r2SCAN+rVV10 run on triclinic C₈H₁₄F₃PS [#2] finished: energy separation between the two highest valence bands = 0.00 eV